[r2SCAN+rVV10] TmTe2 (space group P4/nmm) (remark: 4f moments left out): net moment per formula unit = 0.00 μB
[GGA-PBEsol] MoFeRhNi (space group I-4m2, No. 119): net moment per formula unit = 2.30 μB
[SCAN+rVV10] AgCr4MnSe8 (space group F-43m, No. 216): net moment per formula unit = 16.00 μB
[GGA-PBEsol] CePt3 (space group Pm-3m): net moment per formula unit = 0.00 μB
[r²SCAN] Ti3Mo2S2 (space group I4/mmm, No. 139): net moment per formula unit = 0.00 μB
[r²SCAN] Sr2MnCrO6 (space group P-1, No. 2): net moment per formula unit = 0.00 μB
[r²SCAN] KCrAsO4 (space group Pna2_1, No. 33): net moment per formula unit = 0.00 μB
[r2SCAN+rVV10] CePa2O7 (space group Immm, No. 71): net moment per formula unit = 0.00 μB
[r²SCAN] YGaO2 (space group P3m1, No. 156): net moment per formula unit = 0.00 μB
[r²SCAN] Y2Ni4ZnSi3 (space group P-4m2, No. 115): net moment per formula unit = 0.00 μB
[HSEsol] spinel silver molybdate: net moment per formula unit = 0.00 μB
[r²SCAN] Co3Al (space group P-3m1, No. 164) (remark: not the ground state): net moment per formula unit = 5.11 μB
[r²SCAN] Ba3Cu2Ga (space group P6_3/mcm, No. 193) (remark: the magnetic order is undecided): net moment per formula unit = 0.35 μB
[vdW-DF] Ni3Pd (space group R-3m, No. 166): net moment per formula unit = 2.24 μB
[r2SCAN+U] CoHf2O5 (space group P21/m): net moment per formula unit = 0.00 μB
[r²SCAN] ScOs (space group Pm-3m, No. 221): net moment per formula unit = 0.00 μB
[r²SCAN] Ca7Si16O39 (space group P-3, No. 147): net moment per formula unit = 0.00 μB
[r2SCAN+rVV10] FeTh2S5 (space group C2/c, No. 15): net moment per formula unit = 0.00 μB
[r²SCAN] TiPd2 (space group I4/mmm, No. 139): net moment per formula unit = 0.00 μB
[MS-PBEl] Sc3MnPd4 (space group P4/mmm) (remark: another spin order may be lower): net moment per formula unit = 3.54 μB
[r2SCAN+U] CrTcSbO6 (space group P42nm): net moment per formula unit = 0.00 μB
[r2SCAN+rVV10] Fe3Co3Si2 (space group P4_2/mcm, No. 132): net moment per formula unit = 11.06 μB
[DFT-LDA] TaMn2B4 (space group Immm, No. 71): net moment per formula unit = 3.62 μB
[GGA-PBEsol] Bi2CdS4 (space group Fd-3m, No. 227): net moment per formula unit = 0.00 μB
[BEEF-vdW] inverse spinel nickel ferrite (space group Imma, No. 74): net moment per formula unit = 2.00 μB
[r²SCAN] SrNi5Si2P (space group Cmcm, No. 63): net moment per formula unit = 0.00 μB
[r2SCAN+rVV10] TlSbO3 (space group P6_3mc, No. 186): net moment per formula unit = 0.00 μB
[GGA-PBEsol] InCrFCl2 (space group P4/mmm) (remark: other calculations of this phase find no net moment): net moment per formula unit = 4.0 μB
[r2SCAN+rVV10] La5Sn2OSe (space group P4/mmm, No. 123): net moment per formula unit = 1.10 μB
[GGA-PBEsol] MnPdS2 (space group R-3m, No. 166) (remark: other calculations of this phase find no net moment): net moment per formula unit = 1.94 μB
[r²SCAN] TiMnCo2C (space group P4/mmm, No. 123): net moment per formula unit = 6.3 μB
[r²SCAN] Mn9Pd10Ge8 (space group R3m): net moment per formula unit = 34.68 μB